Simulation summary

formula & symmetry & theory & remark & net moment [μB/formula unit] \\
\hline
Eu2MnGa8 & P4/mmm & PBE+U & another spin order may be lower & 11.38 \\